First-principles data

ZnFeGaO4 (Imma) by r²SCAN+U → net magnetic moment μ 0.00 μ_B/atom
half-Heusler TiRhSb (F-43m), (331) surface by r2SCAN (remark: may be polar) → surface energy per unit area 1.85 J/m²
VB on diamond(111) by r²SCAN with HSE06 band edges (remark: this method failed its lab check) → n-type Schottky barrier 4.10 eV, p-type Schottky barrier 1.20 eV
scheelite-type DyNbO<sub>4</sub>, point defect Dy<sub>Nb</sub> by r²SCAN with HSE06 band edges (remark: 4f levels left out) → E<sub>c</sub> − ε(4+/3+) 5.31 eV, ε(3+/2+) − E<sub>v</sub> 0.53 eV, E<sub>c</sub> − ε(3+/2+) 4.93 eV, ε(2+/−) − E<sub>v</sub> 1.10 eV, E<sub>c</sub> − ε(2+/−) 4.36 eV
Cd4Be3Si3O12Se (P-43n) by r2SCAN → energy spacing of the two uppermost valence bands 0.00 eV
In<sub>2</sub>AlF<sub>5</sub> (C2/c) by r²SCAN+rVV10 → volume per atom 14.9 Å3/atom
simple cubic Sn by r2SCAN → nearest-neighbour spacing d(Sn–Sn) 3.06 Å
RuSb2O6 (P42/mnm) by r²SCAN+DMFT at 600 K → relative change in ρ at one-tenth of the assumed scattering rate 89 %